crystal	space group	method	result
TaNb3VN5	P3m1	GGA-PBEsol	conventional cell volume (Z = 1) 102.3 Å³
PtAuAg₂	C2/m, #12	PET-MAD-S 1.6 (machine-learned potential)	cell volume (Z = 2) 134.5 Å³; volume per atom 16.81 Å³
Au	Fm-3m	GGA-PBEsol	volume of the unit cell (4 atoms) 68.30 Å³
rock-salt SrS	Fm-3m, #225	AM05	unit cell volume (Z = 4) 216.4 Å³; volume per atom 27.05 Å³
YScInN₃	I4mm, #107	SevenNet-l3i5 (machine-learned potential)	cell volume (12 atoms) 158.9 Å³
MgCdZnS₃	R3m, #160	HSEsol	unit cell volume (hexagonal axes, 18 atoms) 396.7 Å³; volume per atom 22.04 Å³
HfRh2Ni	P4/mmm	SevenNet-l3i5 (machine-learned potential)	unit cell volume 59.27 Å³; number of atoms in the cell 4; volume per atom 14.82 Å³
In₆SCl₄	P4/mnc, #128	r²SCAN+rVV10	cell volume (22 atoms) 603.0 Å³
Sr₄Cr₂W₂O₁₁	I4/mmm, #139	r²SCAN	cell volume V (38 atoms) 485.6 Å³; volume per atom 12.78 Å³
HfPdAuGa	F-43m, #216	r²SCAN	volume of the conventional unit cell (Z = 4) 271.8 Å³
Pt₅Ni₇	P2, #3	GGA-PBEsol	volume of the conventional unit cell 150.2 Å³; number of atoms in the cell 12
CaBi₂ZrO₆	R3, #146	GGA-PBEsol	volume of the conventional unit cell (hexagonal axes, 30 atoms) 443.3 Å³
ABW-type CsFeSiO₄	-	r²SCAN+U	volume of the unit cell 486.6 Å³; number of atoms in the cell 28
3C-SiC	F-43m	GGA-PBE	cell volume 85.18 Å³; number of atoms in the cell 8; volume per atom 10.65 Å³
Ga5Al3Sb8	R3m	GGA-PBEsol	volume of the unit cell (hexagonal axes) 1381 Å³; number of formula units Z 3
CrNbO₅	P4/nmm, #129	r²SCAN+U+rVV10	unit cell volume 181.4 Å³; number of formula units Z 2
NaCrO₂	C2/m, #12	GGA-PBE	unit cell volume 83.14 Å³; number of formula units Z 2; volume per atom 10.39 Å³
Cs₂PbSnI₆	Fm-3m, #225	HSE06	volume of the conventional unit cell 2012 Å³; number of atoms in the cell 40
CsTl2NbS4	I-42m	r²SCAN+rVV10	cell volume V (Z = 2) 488.3 Å³; volume per atom 30.52 Å³
KNa₃TiS₄	P-43m, #215	PET-MAD-S 1.6+D3(BJ) (machine-learned potential)	conventional cell volume 278.7 Å³; number of formula units Z 1
CdSe	Fm-3m, #225	GGA-PBEsol	volume of the conventional unit cell 178.9 Å³; number of formula units Z 4
BaSiS₃	C2/m, #12	GGA-PBEsol	cell volume V 484.6 Å³; number of formula units Z 4; volume per atom 24.23 Å³
K₂AuBr₅	I4mm, #107	MS1	unit cell volume (Z = 2) 557.1 Å³
Cr4GeS8	F-43m	r²SCAN	volume of the conventional unit cell 960.4 Å³; number of formula units Z 4